Computed values

Formula	Symmetry	Method	Result
C20H8NiS12	P-1	r2SCAN+rVV10	energy above the convex hull 231 meV per atom; cohesion energy 5.10 eV atom⁻¹; DOS at EF 0.08 per eV per atom; Sommerfeld parameter γ from the bare DOS at EF 7.4 mJ/(mol K²); mass density 2.02 g cm⁻³
Ni8RhSe8	Fm-3m	r2SCAN	energy above the convex hull 8 meV per atom; cohesion energy 4.04 eV atom⁻¹; DOS at EF 0.82 per eV per atom; Sommerfeld parameter γ from the bare DOS at EF 32.8 mJ/(mol K²); mass density 6.91 g cm⁻³
BaNiCuSi	P-3m1	r2SCAN	energy above the convex hull 36 meV per atom; cohesion energy 4.18 eV atom⁻¹; DOS at EF 0.39 per eV per atom; Sommerfeld parameter γ from the bare DOS at EF 3.68 mJ/(mol K²); mass density 5.84 g cm⁻³
Hf2Rh3In	P-3m1	r2SCAN	energy above the convex hull 31 meV per atom; cohesion energy 6.11 eV atom⁻¹; DOS at EF 0.75 per eV per atom; Sommerfeld parameter γ from the bare DOS at EF 10.68 mJ/(mol K²); mass density 12.75 g cm⁻³; DFT+SOC formation energy -0.870 eV atom⁻¹
Hf5NiRu4	P4/mmm	r2SCAN	energy above the convex hull 37 meV per atom; cohesion energy 6.92 eV atom⁻¹; DOS at EF 0.30 per eV per atom; Sommerfeld parameter γ from the bare DOS at EF 7.2 mJ/(mol K²); mass density 13.49 g cm⁻³; DFT+SOC formation energy -0.764 eV atom⁻¹
TiFe3	Cmcm	r2SCAN	energy above the convex hull 52 meV per atom; cohesion energy 4.78 eV atom⁻¹; DOS at EF 0.62 per eV per atom; Sommerfeld parameter γ from the bare DOS at EF 5.84 mJ/(mol K²); mass density 7.16 g cm⁻³
TiNbGa2	Amm2	r2SCAN	energy above the convex hull 37 meV per atom; cohesion energy 4.65 eV atom⁻¹; DOS at EF 0.57 per eV per atom; Sommerfeld parameter γ from the bare DOS at EF 5.40 mJ/(mol K²); mass density 7.12 g cm⁻³
ZrMo3Fe8	P3m1	r2SCAN	energy above the convex hull 136 meV per atom; cohesion energy 4.91 eV atom⁻¹; DOS at EF 0.63 per eV per atom; Sommerfeld parameter γ from the bare DOS at EF 17.9 mJ/(mol K²); mass density 8.44 g cm⁻³
LiCaSn	P-6m2	r2SCAN	energy above the convex hull 0.0 meV per atom; cohesion energy 2.95 eV atom⁻¹; DOS at EF 0.34 per eV per atom; Sommerfeld parameter γ from the bare DOS at EF 2.40 mJ/(mol K²); mass density 3.67 g cm⁻³; DFT+SOC formation energy -0.643 eV atom⁻¹
Cu2GeSiAs4	I-4	r2SCAN	energy above the convex hull 40 meV per atom; cohesion energy 3.51 eV atom⁻¹; DOS at EF 0.52 per eV per atom; Sommerfeld parameter γ from the bare DOS at EF 9.76 mJ/(mol K²); mass density 5.26 g cm⁻³
SrIrN	P4_2/mmc	r2SCAN	energy above the convex hull 0.0 meV per atom; cohesion energy 5.29 eV atom⁻¹; DOS at EF 0.26 per eV per atom; Sommerfeld parameter γ from the bare DOS at EF 1.83 mJ/(mol K²); mass density 8.76 g cm⁻³; DFT+SOC formation energy -0.711 eV atom⁻¹
Ca2LaGa3	Cmmm	r2SCAN	energy above the convex hull 81 meV per atom; cohesion energy 3.30 eV atom⁻¹; DOS at EF 0.42 per eV per atom; Sommerfeld parameter γ from the bare DOS at EF 5.88 mJ/(mol K²); mass density 4.70 g cm⁻³
La5Co2Zn2	Cmce	r2SCAN	energy above the convex hull 128 meV per atom; cohesion energy 3.62 eV atom⁻¹; DOS at EF 0.69 per eV per atom; Sommerfeld parameter γ from the bare DOS at EF 14.58 mJ/(mol K²); mass density 6.69 g cm⁻³
Y3ScSb4	Cmmm	r2SCAN+rVV10	energy above the convex hull 14 meV per atom; cohesion energy 4.88 eV atom⁻¹; DOS at EF 0.13 per eV per atom; Sommerfeld parameter γ from the bare DOS at EF 2.40 mJ/(mol K²); mass density 5.82 g cm⁻³; DFT+SOC formation energy -1.324 eV atom⁻¹
Ba2Au4InGe3	P-4m2	r2SCAN	energy above the convex hull 14 meV per atom; cohesion energy 3.74 eV atom⁻¹; DOS at EF 0.42 per eV per atom; Sommerfeld parameter γ from the bare DOS at EF 9.9 mJ/(mol K²); mass density 9.84 g cm⁻³; DFT+SOC formation energy -0.567 eV atom⁻¹
Sr3Zn3Ge2	Cmcm	r2SCAN	energy above the convex hull 65 meV per atom; cohesion energy 2.67 eV atom⁻¹; DOS at EF 0.38 per eV per atom; Sommerfeld parameter γ from the bare DOS at EF 7.20 mJ/(mol K²); mass density 4.78 g cm⁻³